Calculated properties

Formula  Symmetry  Functional  Result
CsLiIn₂I₈  P-3, trigonal  r2SCAN+rVV10  ⟨q_Bader⟩(Cs) 0.86 e; ⟨q_Bader⟩(Li) 0.91 e; ⟨q_Bader⟩(In) 1.14 e; ⟨q_Bader⟩(I) -0.51 e
In₄Sn₃Bi₂  C2/m, monoclinic  r2SCAN+rVV10  ⟨q_Bader⟩(In) 0.15 e; ⟨q_Bader⟩(Sn) -0.08 e; ⟨q_Bader⟩(Bi) -0.17 e
C₂₄H₁₄N₂  P2₁, monoclinic  r2SCAN+rVV10  ⟨q_Bader⟩(C) 0.05 e; ⟨q_Bader⟩(N) -1.26 e
Ba₃(BO₃)Br₃  P-1, triclinic  r2SCAN+rVV10  ⟨q_Bader⟩(Ba) 1.59 e; ⟨q_Bader⟩(B) 2.38 e; ⟨q_Bader⟩(O) -1.59 e; ⟨q_Bader⟩(Br) -0.80 e
Sc₃CoGe₃  C2/m, monoclinic  r²SCAN  ⟨q_Bader⟩(Sc) 1.51 e; ⟨q_Bader⟩(Co) -0.56 e; ⟨q_Bader⟩(Ge) -1.32 e
Y₅Cu₂Ga  I4/mcm, tetragonal  r²SCAN  ⟨q_Bader⟩(Y) 1.29 e; ⟨q_Bader⟩(Cu) -1.94 e; ⟨q_Bader⟩(Ga) -2.45 e
Mn₂AuN  P2₁/m, monoclinic  r²SCAN  ⟨q_Bader⟩(Mn) 1.14 e; ⟨q_Bader⟩(Au) -0.66 e; ⟨q_Bader⟩(N) -1.62 e
Na₅AgSi₂S₇  C2/c, monoclinic  r²SCAN  ⟨q_Bader⟩(Na) 0.87 e; ⟨q_Bader⟩(Ag) 0.38 e; ⟨q_Bader⟩(Si) 2.68 e; ⟨q_Bader⟩(S) -1.44 e
Rb₂PuO₂Br₄  C2/m, monoclinic  r2SCAN+U  ⟨q_Bader⟩(Rb) 0.87 e; ⟨q_Bader⟩(Pu) 2.51 e; ⟨q_Bader⟩(O) -0.76 e; ⟨q_Bader⟩(Br) -0.68 e
Hf2ZrIrAg2Al3  Amm2  r²SCAN  ⟨q_Bader⟩(Hf) 1.59 e; ⟨q_Bader⟩(Zr) 1.57 e; ⟨q_Bader⟩(Ir) -4.21 e; ⟨q_Bader⟩(Ag) -2.41 e; ⟨q_Bader⟩(Al) 1.42 e
WMoTe₂Se₂  P3m1, trigonal  r2SCAN+rVV10  ⟨q_Bader⟩(W) 0.95 e; ⟨q_Bader⟩(Mo) 0.87 e; ⟨q_Bader⟩(Te) -0.34 e; ⟨q_Bader⟩(Se) -0.58 e
Mg₆Ga₁₀Al  P-31m, trigonal  r²SCAN  ⟨q_Bader⟩(Mg) 1.54 e; ⟨q_Bader⟩(Ga) -0.94 e; ⟨q_Bader⟩(Al) 0.20 e
Cu2SF  R-3m  r²SCAN  ⟨q_Bader⟩(Cu) 0.77 e; ⟨q_Bader⟩(S) -0.81 e; ⟨q_Bader⟩(F) -0.74 e
CsRb₂TcBr₈  P2/m, monoclinic  r2SCAN+rVV10  ⟨q_Bader⟩(Cs) 0.88 e; ⟨q_Bader⟩(Rb) 0.84 e; ⟨q_Bader⟩(Tc) 1.43 e; ⟨q_Bader⟩(Br) -0.50 e
Cu2Au3Zn  Cmmm  r²SCAN  ⟨q_Bader⟩(Cu) 0.36 e; ⟨q_Bader⟩(Au) -0.46 e; ⟨q_Bader⟩(Zn) 0.65 e
CaY₅Zn₄  P4/mmm, tetragonal  r²SCAN  ⟨q_Bader⟩(Ca) 1.08 e; ⟨q_Bader⟩(Y) 1.08 e; ⟨q_Bader⟩(Zn) -1.63 e